First-principles data

PtSi64 (space group R-3m)
functional: r2SCANh
ΔHf: 0.02 eV/atom

Li₂Se₃Ta₂Te (space group P3m1, No. 156)
functional: r²SCAN
ΔHf: -1.00 eV/atom

AgPt₂Sc₃ (space group P4/mmm, No. 123)
functional: MACE-MPA-0 (machine-learned potential)
ΔHf: -0.93 eV/atom

Ag₄LaMg₃ (space group R-3m, No. 166)
functional: r²SCAN
ΔHf: -0.20 eV/atom

Ni₃YZn₂ (space group Cmmm, No. 65)
functional: r²SCAN
ΔHf: -0.39 eV/atom

As₄Ba₃Si₂ (space group C2/c, No. 15)
functional: r²SCAN
ΔHf: -1.00 eV/atom

Ge₂SiSr₅ (space group I4/mcm, No. 140)
functional: r²SCAN
ΔHf: -0.59 eV/atom

CsKSe (space group P4₂/mmc, No. 131)
functional: r²SCAN
ΔHf: -1.24 eV/atom

MgRuSc₂ (space group P4/mmm, No. 123)
functional: MACE-MPA-0 (machine-learned potential)
ΔHf: -0.39 eV/atom

AlAs₃NaSb (space group Pnma, No. 62)
functional: r2SCAN+rVV10
ΔHf: -0.37 eV/atom

TlFeAlF6 (space group C2)
functional: r2SCAN+U
ΔHf: -3.00 eV/atom

Sr3Ca2O5 (space group C2/m)
functional: r²SCAN
ΔHf: -3.04 eV/atom

Au₂Cu₅Mn (space group I4/mmm, No. 139)
functional: r²SCAN
ΔHf: -0.02 eV/atom

GaMnO₆Ta (space group P4₂nm, No. 102)
functional: r2SCAN+U
ΔHf: -2.44 eV/atom

Ca2Ir2Al (space group Immm)
functional: r²SCAN
ΔHf: -0.68 eV/atom

AuInSc₂ (space group Fm-3m, No. 225)
functional: r²SCAN
ΔHf: -0.66 eV/atom

ClCuI (space group P-1, No. 2)
functional: LDA
remark: doubtful: it includes the strain energy of another functional's geometry
ΔHf: -0.56 eV/atom

Al₄As₃P (space group I-42m, No. 121)
functional: PET-OMAD-S (machine-learned potential)
ΔHf: -0.46 eV/atom

Br₂C₄FeO₄ (space group C2, No. 5)
functional: r2SCAN+U+rVV10
ΔHf: -0.59 eV/atom

Nb₈O₇Tc₄V₂ (space group P4/mmm, No. 123)
functional: r²SCAN
ΔHf: -1.58 eV/atom

barium orthosilicate (space group I4/mmm, No. 139)
functional: r2SCAN0
ΔHf: -2.94 eV/atom
observed: Ba2SiO4 (Pnma): formation enthalpy -549.03 kcal/mol (298 K)

Mg₃ScZr₃ (space group Cmcm, No. 63)
functional: PET-MAD-S 1.6 (machine-learned potential)
ΔHf: -0.01 eV/atom

gallium vanadate (space group C2/m, No. 12)
functional: r²SCAN
ΔHf: -2.29 eV/atom

Ge₃Zr₅ (space group P6₃/mcm, No. 193)
functional: LAK
ΔHf: -0.81 eV/atom

O₅PdRu₂ (space group Pmn2₁, No. 31)
functional: r²SCAN
ΔHf: -0.85 eV/atom

BaCl₆LiV (space group P312, No. 149)
functional: r2SCAN+U+rVV10
ΔHf: -2.06 eV/atom

Mg2CdZnTe4 (space group Pmm2)
functional: PET-MAD-S 1.6 (machine-learned potential)
ΔHf: -0.83 eV/atom

AgCd₂GaTe₄ (space group I-42m, No. 121)
functional: MACE-MPA-0 (machine-learned potential)
ΔHf: -0.40 eV/atom

CaMg2Al6O12 (space group P-6)
functional: r²SCAN
ΔHf: -3.21 eV/atom

Ba₈Ga₂Ge (space group C2/m, No. 12)
functional: r²SCAN
ΔHf: -0.32 eV/atom

Ca4As2HBr (space group R-3m)
functional: PBEsol+D3
ΔHf: -1.38 eV/atom

F₂H₂K₂Mg (space group I4/mmm, No. 139)
functional: r²SCAN
ΔHf: -1.86 eV/atom